Q: What does r2SCAN+U give for F5FeKRb2 (#129)?
A: The density is 3.67 g/cm³ and the energy above competing phases is 15 meV/atom.

Task: estimate the r2SCAN meta-GGA result for KGeCl3 (R3c).
Answer: density 2.28 g/cm³ and cohesive energy 3.18 eV/atom

Q: What does r2SCAN meta-GGA give for CaLiN (#62)?
A: The density is 2.39 g/cm³, the energy above competing phases is -37 meV/atom and the cohesive energy is 3.59 eV/atom.

Q: What does DFT (PBEsol) give for N3Ta2W (#174)?
A: The density is 14.74 g/cm³, the mean distance to the nearest neighbour is 2.064 Å, the lattice constant a is 5.147 Å, the lattice constant c is 2.886 Å and the mean distance from the W site to its 6 nearest neighbours is 2.134 Å.